First-principles data

MgAg₃Zn₃ (101̄0) [P6₃/m], thickness t = 13.0 Å / PET-MAD-S 1.6 (machine-learned potential) / E_surf 1.02 J m⁻²
MnNi2Ir6 [P-1] / DFT (r2SCAN) / volume per atom 13.4 Å3/atom